DFT results

Task: estimate the PBEsol+DMFT result for Y3RhAl3Sn2 (P-62m).
Answer: electronic heat capacity coefficient γ 5.931 mJ/(mol K²)

Q: What does PBEsol+DMFT give for NbPt2 (No. 71)?
A: The electronic heat capacity coefficient γ is 4.008 mJ/(mol K²).

Task: estimate the PBEsol+DMFT result for Co2Sb2Y (No. 139).
Answer: electronic heat capacity coefficient γ 41.410 mJ/(mol K²)

Q: What does PBEsol+DMFT give for NiCoAl2 (P4/mmm)?
A: The electronic heat capacity coefficient γ is 9.700 mJ/(mol K²).